r2SCAN+rVV10 gives potassium germanium chloride (KGeCl3) (P2_12_12_1, No. 19) a conventional cell volume (20 atoms) of 555.8 Å³ and a volume per atom of 27.79 Å³.

DFT (PBEsol) predicts that KRbLi2S2 (P4mm, No. 99) has a unit cell volume of 132.9 Å³, a number of atoms in the cell of 6 and a volume per atom of 22.14 Å³.

PET-OMAD-S (machine-learned potential) predicts that AlZr4In5 (P4/mmm, No. 123) has a unit cell volume (10 atoms) of 211.6 Å³ and a volume per atom of 21.16 Å³.

DFT (PBE) predicts that LaLu2SbO6 (R32, No. 155) has a unit-cell volume (hexagonal axes) of 438.8 Å³, a number of formula units Z of 3 and a volume per atom of 14.63 Å³.